Simulation summary

Task: estimate the DFT-r2SCAN result for the (321) surface plane of tetragonal Ta$_{2}$Be intermetallic [I4/mcm, No. 140].
Answer: surface energy 3.09 J/m2

Task: estimate the DFT-r2SCAN result for the (103) surface plane of tetragonal lithium nickel phosphide LiNi$_{2}$P$_{2}$ [I4/mmm, No. 139] (non-spin-polarized).
Answer: surface energy 0.96 J/m2

Task: estimate the r²SCAN+U result for the (102) surface of BaV3O8 [P-1] (ending in half a plane of O over O).
Answer: surface energy 0.35 J/m2

Q: What does DFT-r2SCAN give for the (201) surface plane of orthorhombic Sc$_{4}$AsTe$_{3}$ [Cmmm, No. 65] (outermost layer Sc, subsurface Sc$_{2}$AsTe$_{3}$)?
A: The surface energy is 0.43 J/m2.

Task: estimate the MACE-MPA-0 (machine-learned potential) result for the (10$\bar{1}$0) surface plane of hexagonal barium tantalum selenide BaTaSe$_{3}$ [P6$_{3}$/mmc, No. 194] (12.3 Å thick layer).
Answer: surface energy 0.15 J/m2

Task: estimate the PBEsol+D3 result for the (100) surface plane of tetragonal strontium telluride SrTe$_{2}$ [I4/mcm, No. 140] (3.5 Å thick layer) (remark: doubtful: it includes the strain energy of another functional's geometry).
Answer: surface energy 0.69 J/m2

Task: estimate the DFT-r2SCAN result for the (213) surface plane of tetragonal NbCoRu intermetallic [I4mm, No. 107].
Answer: surface energy 2.65 J/m2

Task: estimate the r²SCAN+rVV10 result for the (131) surface plane of orthorhombic strontium bismuth oxide Sr$_{6}$Bi$_{3}$O [Cmc2$_{1}$, No. 36].
Answer: surface energy 0.51 J/m2

Task: estimate the EAM (force field) result for the (100) surface plane of monoclinic TaMo intermetallic [C2/m, No. 12] (4.0 Å thick layer).
Answer: surface energy 2.62 J/m2

Q: What does PET-OMat-S (machine-learned potential) give for the (100) surface of EuGa2Al2 [I4/mmm] (6.3 Å film)?
A: The surface energy is 0.83 J/m2.

Q: What does DFT-r2SCAN give for the (30$\bar{1}$) surface plane of monoclinic Cu$_{2}$In$_{2}$SeS$_{3}$ [C2, No. 5]?
A: The surface energy is 0.53 J/m2.

Q: What does DFT-r2SCAN give for the (10$\bar{1}$4) surface plane of dolomite-type MgSn(BO$_{3}$)$_{2}$?
A: The surface energy is 1.06 J/m2.